Computed values

Formula & Symmetry & Case & Theory & Remark & Result \\
\hline
Mg7Co2O9 & C2/m & - & DFT-HSE06 & - & magnetic moment 0.00 μB per atom \\
Ca10AlTi8TaSi10O50 & P-1 & - & r2SCAN + spin-orbit coupling & - & valence spin splitting 0.00 meV; valence spin splitting coefficient α 0.00 eV Å; conduction spin splitting 0.00 meV; conduction spin splitting coefficient α 0.00 eV Å \\
Ca8InGa2 & C2/m & - & DFT-r2SCAN & - & site moments (In) -0.08 μB \\
Y3HfSb4 & P2/c & - & r2SCAN+rVV10 & - & electrons per atom (filled shells, Y 4d) 2.1; electrons per atom (filled shells, Hf 5d) 2.9; band centre from the Fermi level (filled shells, Hf 5d) -3.03 eV; electrons per atom (filled shells, Sb 5s) 1.5; band centre from the Fermi level (filled shells, Sb 5s) -9.83 eV; electrons per atom (filled shells, Sb 5p) 3.9 \\
CdGa4P4Se & R3m & [1-100]–[11-20] shear strain: +3.6% & DFT-HSE06 & - & theoretical band gap 1.95 eV \\
FeV2Se4 & C2/m & - & DFT-r2SCAN & - & field gradient Vzz (Fe) -5.98 ×10²¹ V/m²; field gradient's asymmetry (Fe) 0.82; field gradient Vzz (V) -2.16 ×10²¹ V/m²; field gradient's asymmetry (V) 0.45; quadrupole coupling size (V) 2.72 MHz; highest NQR line (V) 0.571 MHz \\
CsPaO3 & Pm-3m & - & DFT-r2SCAN & - & mean Bader basin volume (Cs) 28.0 Å³; mean Bader basin volume (Pa) 15.8 Å³; mean Bader basin volume (O) 14.4 Å³ \\
gallaborane & C2/c & conduction electrons & HSE06 + spin-orbit coupling & - & Seebeck coefficient at 600 K (doping 1e+18 per cm³) -631 μV/K; Seebeck coefficient at 600 K (doping 1e+19 per cm³) -434 μV/K; Seebeck coefficient at 600 K (doping 1e+20 per cm³) -250 μV/K; Seebeck coefficient at 600 K (doping 1e+21 per cm³) -99 μV/K \\
La12YAl3N6 & P4/mmm & - & DFT-r2SCAN & - & magnetic moment 0.00 μB per atom \\
TaCoAl5 & P4/mmm & - & PET-OMat-S (machine-learned potential) & - & lowest optical phonon at the zone centre (negative if imaginary) 137.3 cm⁻¹ \\
C4H18N2O9P2Zn & P-1 & - & r2SCAN+rVV10 & - & elastic constant (C24) 1.7 GPa; elastic constant (C25) -0.3 GPa; elastic constant (C26) -9.0 GPa; elastic constant (C34) 2.4 GPa; elastic constant (C35) -0.6 GPa; elastic constant (C36) 1.2 GPa \\
RbSrInBr6 & P-31c & - & r2SCAN+rVV10 & - & distance to the next valence band 0.00 eV \\
Bi2TiO5 & Cmc21 & - & DFT-r2SCAN & without LO-TO splitting & highest zone-center phonon 863 cm⁻¹ \\
Ti2FePt2CuAl2 & P-4m2 & - & DFT-r2SCAN & - & states at Fermi level with spin-orbit coupling 0.47 per eV per atom; cohesive energy with spin-orbit coupling 5.17 eV/atom \\
ordered Sn0.5Ge0.5O2 & I41md & Ge_i & r2SCAN with HSE06 band edges & further charges may be stable & zero phonon line (hole capture at charge +2) 1.69 eV; relaxation energy (hole capture at charge +2) 1.20 eV; mean phonon energy (hole capture at charge +2) 63 meV; lower bound on the Huang Rhys factor (hole capture at charge +2) 19.1; classical barrier to nonradiative capture (hole capture at charge +2) 0.05 eV \\
Ba2LaFe3O9 & P-3m1 & - & DFT-r2SCAN & - & nearest neighbours (Fe–O) 1.92 Å; nearest neighbours (La–O) 2.69 Å; nearest neighbours (Ba–O) 2.78 Å \\
Ba3Co(CN)3 & P63/m & - & DFT-r2SCAN & - & shear modulus 25.2 GPa; Young's modulus 65.6 GPa; Poisson ratio 0.30; density 4.43 g/cm³; hydrostatic bulk modulus 55.6 GPa; universal anisotropy index 1.0 \\
SnO on InSe & - & - & r2SCAN+rVV10 & - & binding energy 10.4 meV/Å²; spacing 3.81 Å; interface dipole -0.0665 eV \\
Li2GdScF8 & I-4 & - & r2SCAN shifted to the HSE06 gap & - & refractive index at 589 nm (across c) 1.51; refractive index at 589 nm (along c) 1.52 \\
CuIn0.633Sc0.367O2 & R-3m & random alloy & DFT-r2SCAN & - & mixing energy 13.9 meV/atom; interaction parameter 0.239 eV per shared site; density 5.75 g/cm³; volume above Vegard's law 0.2 % \\
TaSb2(001) [C2/m] on a CdS(11-20) [P63mc] substrate, lattice match 2 & - & - & r2SCAN+rVV10 with HSE06 band edges & this method failed a lab check: a barrier's change between two metals on one substrate & electron barrier 0.169 eV; hole barrier 2.02 eV \\
K2MgZn3F12 & R-3m & - & DFT-r2SCAN & - & field gradient's asymmetry (Zn) 0.56; quadrupole coupling size (Zn) 2.93 MHz; highest NQR line (Zn) 0.834 MHz \\
Mg4Nb2O9(0001) [P-3c1]/WSe2(0001) [P63/mmc] interface & - & - & r2SCAN+rVV10 with HSE06 band edges & - & valence offset (film less substrate) -0.863 eV; conduction offset (film less substrate) 2.97 eV \\
(1 1 1)-oriented Mg6Si2N surface & Fm-3m & film thickness 9.8 Å & DFT-PBEsol & - & surface energy 0.83 J/m² \\